Simulation summary

Hf₂TiS₆ (space group C2/m) was studied in r2SCAN+rVV10, where its rms displacement along one axis at 298 K (Hf) equals 0.094 Å, its rms displacement along one axis at 298 K (Ti) equals 0.132 Å and its rms displacement along one axis at 298 K (S) equals 0.088 Å.
Within r²SCAN, Pt5HgP (space group P4/mmm) is found to have an interband ε2 (0.5 eV) of 61, an interband ε2 (0.75 eV) of 60, an interband ε2 (1 eV) of 55, an interband ε2 (1.25 eV) of 30, an interband ε2 (1.5 eV) of 28 and an interband ε2 (2 eV) of 30.
Within r²SCAN, Bi₂InRhO₆ (space group P2₁/c) is found to have an electrons per atom (filled shells, In 5p) of 0.7, a band centre from the valence band top (filled shells, In 5p) of -5.06 eV, an electrons per atom (filled shells, Rh 4d) of 7.3, a band centre from the valence band top (filled shells, Rh 4d) of -2.22 eV, an electrons per atom (filled shells, O 2p) of 4.9 and a band centre from the valence band top (filled shells, O 2p) of -3.77 eV.
ScMg₂Pd (space group F-43m) was studied in r²SCAN, where its electrons per atom (filled shells, Sc 3d) equals 2.1, its band centre from the Fermi level (filled shells, Sc 3d) equals -1.49 eV, its electrons per atom (filled shells, Pd 4d) equals 9.4 and its band centre from the Fermi level (filled shells, Pd 4d) equals -3.19 eV.
Within HSE06, a native samarium interstitial in Na₃SmBr₆ (space group R-3) (remark: 4f levels left out) is found to have a transition level above valence band (+3/+2) of 3.02 eV, a transition level below conduction band (+3/+2) of 2.57 eV, a transition level above valence band (+2/+1) of 3.81 eV, a transition level below conduction band (+2/+1) of 1.78 eV, a transition level above valence band (+1/0) of 4.46 eV and a transition level below conduction band (+1/0) of 1.13 eV.
Within rMS-RPBEl, the (001) surface of AuSnSb (space group Pbca) (19.7 Å film) (remark: doubtful: it includes the strain energy of another functional's geometry) is found to have a surface energy of 0.50 J/m².
C11H16Cl2N2OPd (space group C2) was studied in r2SCAN+rVV10, where its electron density of states mass equals 4.8 m_e, its effective density of conduction states at 300 K equals 2.7e+20 per cm³, its distance to the next conduction band equals 0.00 eV, its hole mass equals 9.1 m_e, its hole density of states mass equals 9.7 m_e and its effective density of valence states at 300 K equals 7.6e+20 per cm³.
Ba₄IrAu (space group I4/mcm) was studied in r²SCAN, where its states at Fermi level with spin-orbit coupling equals 0.51 per eV per atom.
Within HLE16, the (11-20) surface of In2Al3P3Sb2 (space group R3m) (4.2 Å film) is found to have a surface electron affinity of 4.34 eV.
Within r2SCAN+rVV10, Fm-3m PaN(100) on Fm-3m LaN(100) is found to have a shortest distance across of 2.15 Å and an interface dipole of 1.04 eV.
Y₂Co₂In (space group Immm) was studied in r²SCAN, where its unscreened plasma energy of free electrons equals 3.32 eV, its least unscreened plasma energy over polarisations equals 3.07 eV, its lowest plasmon equals 13.20 eV, its plasmonic quality −ε1/ε2 at 633 nm equals 0.10, its sunlight absorbed by an opaque piece equals 43 % and its daylight through a 10 nm film equals 26 %.
AuSeO₃ (space group P-1) (at a temperature of 600 K) was studied in r2SCAN+rVV10, where its lattice thermal conductivity equals 1.7 W/(m K), its isotopically pure lattice thermal conductivity equals 1.7 W/(m K), its lattice thermal conductivity in 100 nm grains equals 1.5 W/(m K), its lattice thermal diffusivity equals 0.68 mm²/s, its isochoric heat capacity equals 2.51 MJ/(m³ K) and its heat capacity weighted anharmonic linewidth percent of frequency equals 5.0.
Tl₃MnPa₂S₆ (space group C2/m) was studied in r2SCAN+rVV10, where its energy above hull equals 83 meV/atom, its cohesive energy equals 4.75 eV/atom, its density equals 7.34 g/cm³ and its formation energy with spin-orbit coupling equals -1.159 eV/atom.
spinel ZnSc₂Se₄ was studied in r2SCAN+rVV10, where its volume equals 23.5 Å³ per atom.
the interface of SiGe (Ge fraction 0.9375) with CdMgS (Cd fraction 0.0625), coherently strained to (110)-oriented Ge was studied in HSE06 + spin-orbit coupling, where its hole barrier from the first layer into the second equals 3.074 eV, its calculated first layer's gap equals 0.740 eV and its calculated second layer's gap equals 4.264 eV.
Within r²SCAN, NaMn(CN)₃ (space group R-3) is found to have a largest spin moment within a sphere of 4.13 μB.
KSiSe₃ (space group P-1) was studied in r2SCAN+rVV10, where its energy above hull equals 31 meV/atom, its cohesive energy equals 3.59 eV/atom and its density equals 3.59 g/cm³.
Tl₃AsS₄ (space group Pnma) was studied in r2SCAN+rVV10, where its highest phonon frequency equals 414 cm-1, its highest longitudinal phonon frequency at gamma equals 414 cm-1, its mean phonon frequency equals 146 cm-1, its Debye temperature of the mean phonon frequency equals 280 K, its widest phonon gap equals 136 cm-1 and its zero point energy equals 27.1 meV/atom.
Within r²SCAN, Hf2Se3 (space group P21/m) is found to have a states at the Fermi level of 0.11 per eV per atom.
TiCl4 (space group P21/c) was studied in HSE06 (remark: it relaxed far from the starting structure), where its calculated least direct gap equals 5.00 eV.
Within HSE06, CsFeHfS₃ (space group P-1) is found to have a calculated band gap of 0.89 eV.
Within HSE06, the complex formed by an aluminum-on-hafnium substitution and a lanthanum-on-hafnium substitution in polar orthorhombic HfO₂ (space group Pca2₁) (remark: the host may rearrange around Al_Hf–La_Hf(+1); the host may rearrange around Al_Hf–La_Hf(0)) is found to have a transition level above valence band (+1/0) of 0.41 eV and a transition level below conduction band (+1/0) of 5.68 eV.
Cu₉Ge (space group P-1) was studied in r²SCAN, where its volume equals 11.8 Å³ per atom.
Within r2SCAN with HSE06 band edges, a carbon-on-oxygen antisite defect in Al₄CO₄ (space group Cmc2₁) (Wyck. 4a, frac. coords. 0 0.2 0.84) is found to have a transition level above valence band (+4/+3) of 0.47 eV, a transition level below conduction band (+4/+3) of 4.72 eV, a transition level above valence band (+1/0) of 1.92 eV, a transition level below conduction band (+1/0) of 3.26 eV, a transition level above valence band (0/-1) of 2.35 eV and a transition level below conduction band (0/-1) of 2.83 eV.